First-principles data

Crystal, Space group, Functional, Result
Al3InAs4, "P-43m, #215", PET-MAD-S 1.6 (machine-learned potential), cell volume 193.5 Å³; number of formula units Z 1; volume per atom 24.19 Å³
KBaP, "F-43m, #216", PBEsol, volume of the conventional unit cell (12 atoms) 429.9 Å³
CaCd2, "Imma, #74", PET-OMat-S (machine-learned potential), unit cell volume 323.3 Å³; number of atoms in the cell 12; volume per atom 26.94 Å³
ZnAlON, "Pmc21, #26", HSE06+D3, unit cell volume (Z = 2) 86.40 Å³
vysotskite (PdS), P42/m, AM05, volume of the conventional unit cell 269.6 Å³; number of formula units Z 8
orthorhombic perovskite KNbO3, -, r2SCAN, unit cell volume 130.2 Å³; number of formula units Z 2
AuCu2Sn, "Cmcm, #63", PET-OMAD-S (machine-learned potential), conventional cell volume 248.1 Å³; number of formula units Z 4; volume per atom 15.51 Å³
Hf3ZrN2, "Cc, #9", PBE, unit cell volume 375.1 Å³; number of atoms in the cell 24
V2WSi6, "C222, #21", HSE06, cell volume V 228.8 Å³; number of atoms in the cell 18
KLi6BiO6, "R-3m, #166", PET-OMAD-S+D3(BJ) (machine-learned potential), cell volume (hexagonal axes) 429.3 Å³; number of atoms in the cell 42
Rb2LiYF6, Fm-3m, r2SCAN, unit-cell volume 620.0 Å³; number of formula units Z 4
Ag2Mg2CdTe4, "P-3m1, #164", r2SCAN+rVV10, volume of the conventional unit cell 232.0 Å³; number of formula units Z 1
TiTeI, C2/m, r2SCAN+rVV10, unit cell volume 362.3 Å³; number of atoms in the cell 12; volume per atom 30.19 Å³
rutile HfO2, -, SevenNet-l3i5 (machine-learned potential), unit cell volume 76.33 Å³; number of formula units Z 2
CdCl2-type NiCl2, "R-3m, #166", LDA, "unit cell volume (hexagonal axes, 9 atoms) 162.3 Å³"
Sr2CuO3, "Immm, #71", PBEsol, cell volume 170.2 Å³; number of atoms in the cell 12; volume per atom 14.18 Å³